[r²SCAN] La3ZnO6 (No. 36): electron occupation of the 5d subshell per lanthanum atom = 1.1, barycentre of the filled part of the La 5d band referenced to the Fermi energy = -1.92 eV, electron occupation of the 4f subshell per lanthanum atom = 0.2, barycentre of the filled part of the La 4f band referenced to the Fermi energy = -1.01 eV, electron occupation of the 3d subshell per zinc atom = 9.9, barycentre of the filled part of the Zn 3d band referenced to the Fermi energy = -4.91 eV
[r2SCAN+rVV10] C30H22N6 (P-1): electron occupation of the 2p subshell per carbon atom = 2.6, barycentre of the filled part of the C 2p band referenced to the valence band edge Ev = -6.27 eV, electron occupation of the 1s subshell per hydrogen atom = 0.6, barycentre of the filled part of the H 1s band referenced to the valence band edge Ev = -7.34 eV, electron occupation of the 2p subshell per nitrogen atom = 3.2, barycentre of the filled part of the N 2p band referenced to the valence band edge Ev = -5.02 eV
[r²SCAN] Ca6CuIn5 (No. 65): electron occupation of the 3d subshell per copper atom = 9.9, barycentre of the filled part of the Cu 3d band referenced to the Fermi energy = -2.46 eV, electron occupation of the 5s subshell per indium atom = 1.6, barycentre of the filled part of the In 5s band referenced to the Fermi energy = -5.28 eV, electron occupation of the 5p subshell per indium atom = 2.8, barycentre of the filled part of the In 5p band referenced to the Fermi energy = -1.55 eV
[r²SCAN] KLiO (Cmce): electron occupation of the 3p subshell per potassium atom = 6.0, barycentre of the filled part of the K 3p band referenced to the valence band edge Ev = -13.25 eV, electron occupation of the 2p subshell per oxygen atom = 5.5, barycentre of the filled part of the O 2p band referenced to the valence band edge Ev = -0.69 eV
[r²SCAN] Mg3Au12Ga (P4/mmm): electron occupation of the 5d subshell per gold atom = 9.8, barycentre of the filled part of the Au 5d band referenced to the Fermi energy = -4.83 eV, electron occupation of the 4s subshell per gallium atom = 1.5, barycentre of the filled part of the Ga 4s band referenced to the Fermi energy = -6.39 eV, electron occupation of the 4p subshell per gallium atom = 2.5, barycentre of the filled part of the Ga 4p band referenced to the Fermi energy = -4.22 eV
[r²SCAN] LaY2Mg (No. 71): electron occupation of the 5d subshell per lanthanum atom = 2.6, barycentre of the filled part of the La 5d band referenced to the Fermi energy = -0.97 eV, electron occupation of the 4f subshell per lanthanum atom = 0.1, barycentre of the filled part of the La 4f band referenced to the Fermi energy = -0.44 eV, electron occupation of the 4d subshell per yttrium atom = 2.1, barycentre of the filled part of the Y 4d band referenced to the Fermi energy = -0.82 eV
[r²SCAN] Mg7IrPt2 (No. 156): electron occupation of the 5d subshell per iridium atom = 8.9, barycentre of the filled part of the Ir 5d band referenced to the Fermi energy = -2.21 eV, electron occupation of the 5d subshell per platinum atom = 9.6, barycentre of the filled part of the Pt 5d band referenced to the Fermi energy = -3.34 eV
[r2SCAN+rVV10] Co3IrTe8 (C2/m): electron occupation of the 5p subshell per tellurium atom = 4.1, barycentre of the filled part of the Te 5p band referenced to the Fermi energy = -3.39 eV
[r2SCAN+rVV10] Pb4As2S6ICl (No. 31): electron occupation of the 6s subshell per lead atom = 1.9, barycentre of the filled part of the Pb 6s band referenced to the valence band edge Ev = -6.89 eV, electron occupation of the 6p subshell per lead atom = 1.5, electron occupation of the 4s subshell per arsenic atom = 1.7, barycentre of the filled part of the As 4s band referenced to the valence band edge Ev = -10.53 eV, electron occupation of the 4p subshell per arsenic atom = 2.8
[r²SCAN] NbCoPt2 (No. 123): electron occupation of the 4d subshell per niobium atom = 4.2, barycentre of the filled part of the Nb 4d band referenced to the Fermi energy = -3.67 eV, electron occupation of the 3d subshell per cobalt atom = 7.8, barycentre of the filled part of the Co 3d band referenced to the Fermi energy = -2.39 eV, electron occupation of the 5d subshell per platinum atom = 8.8, barycentre of the filled part of the Pt 5d band referenced to the Fermi energy = -4.51 eV
[r²SCAN] Sc5Ag (No. 8): electron occupation of the 3d subshell per scandium atom = 1.9, barycentre of the filled part of the Sc 3d band referenced to the Fermi energy = -0.92 eV, electron occupation of the 4d subshell per silver atom = 9.7, barycentre of the filled part of the Ag 4d band referenced to the Fermi energy = -5.32 eV
[r²SCAN] Cu2Ga2TeS3 (C2): electron occupation of the 3d subshell per copper atom = 9.8, barycentre of the filled part of the Cu 3d band referenced to the valence band edge Ev = -1.93 eV, electron occupation of the 4s subshell per gallium atom = 1.0, barycentre of the filled part of the Ga 4s band referenced to the valence band edge Ev = -8.17 eV, electron occupation of the 4p subshell per gallium atom = 1.7, electron occupation of the 5s subshell per tellurium atom = 1.7